Calculated properties

At the r2SCAN meta-GGA level, Ti on Hf's site next to a vacancy of O in monoclinic HfO2 in P21/c shows a lowest energy found relative to the nearest pair (charge +2, 4.87 Å apart) of 0.38 eV and a lowest energy found relative to the nearest pair (charge +2, 4.98 Å apart) of 0.43 eV.
At the r2SCAN+rVV10 with HSE06 band edges level, the orthorhombic Sc$_{2}$S$_{3}$(001)/cubic Ar(110) interface shows a valence offset (film less substrate) of 5.63 eV and a conduction offset (film less substrate) of -2.85 eV.
At the r2SCAN + spin-orbit coupling level, holes in Bi$_{3}$SbO$_{7}$ in P-1 shows a highest power factor over relaxation time (300 K) of 9.5 ×10¹⁰ W/(m K² s), a highest power factor over relaxation time (600 K) of 11 ×10¹⁰ W/(m K² s) and a highest power factor over relaxation time (900 K) of 12 ×10¹⁰ W/(m K² s).
When InSe (rhombohedral, R3m) is measured, the band gap is 1.32 eV (indirect). According to HSE06 hybrid DFT, NaCl-type indium monoselenide has a calculated band gap of 0.00 eV.